Task: estimate the GGA-PBEsol result for SnGe (R3m).
Answer: cell volume (hexagonal axes) 689.2 Å³ and number of atoms in the cell 24